Calculated properties

Mo1 O6 Sr2 Ti1 (space group I4/m) by DFT-r2SCAN (remark: other calculations of this phase find no net moment) -> net magnetic moment 1.91 μB/formula unit